DFT results

* Sr2MnGeO6 (Fm-3m): r2SCAN+rVV10 total magnetization per formula unit 0.00 μ_B
* Mn3Sn (P6_3/mmc): revPBE total magnetization per formula unit 2.3 μ_B
* MoWVSnS8 (Cm): rVV10 (remark: another spin order may be lower) total magnetization per formula unit 1.12 μ_B
* EuZn2P2 (P-3m1): HSEsol total magnetization per formula unit 7.0 μ_B
* WFe3 (Cmcm): DFT (r2SCAN) total magnetization per formula unit 6.1 μ_B
* NpPt (Cmcm): hybrid DFT (HSE06) (remark: other calculations of this phase find no net moment) total magnetization per formula unit 4.09 μ_B
* rubidium thiocyanate (RbSCN) (P4/nmm): r2SCAN+rVV10 total magnetization per formula unit 0.00 μ_B
* La3PbO (Pm-3m): DFT (PBEsol) total magnetization per formula unit 0.00 μ_B